1. LaZnSbO (space group P4/nmm): HSE06 hybrid DFT unit cell volume (8 atoms) 171.9 Å³
2. NaPrRuH6 (space group F-43m): GAM unit cell volume 399.9 Å³, number of formula units Z 4
3. antiperovskite Co4N: DFT (PBEsol) unit cell volume 49.40 Å³, number of atoms in the cell 5, volume per atom 9.881 Å³
4. BaSrBiSbO6 (space group Cm): HSE06 hybrid DFT unit cell volume (20 atoms) 303.4 Å³
5. InAlN2 (space group P3m1): DFT (PBE) unit cell volume (4 atoms) 53.02 Å³
6. Ca4Co4B3C (space group I4mm): DFT (PBEsol) unit cell volume 389.2 Å³, number of formula units Z 2
7. HfNb2O7 (space group Pa-3): DFT (PBEsol) unit cell volume (Z = 4) 778.6 Å³, volume per atom 19.46 Å³
8. RhSbS (space group P2_13): r²SCAN+rVV10 unit cell volume (12 atoms) 221.2 Å³
9. TmPtSb (space group F-43m): DFT (PBE) unit cell volume 282.4 Å³, number of formula units Z 4, volume per atom 23.53 Å³
10. NdNiGa2 (space group Cmmm): DFT (PBE) unit cell volume (16 atoms) 308.6 Å³, volume per atom 19.29 Å³
11. tetragonal CoSe (space group P4/nmm): r2SCAN meta-GGA unit cell volume (Z = 2) 79.68 Å³
12. InGaN2 (space group P-4m2): vdW-DF2 unit cell volume 60.48 Å³, number of formula units Z 1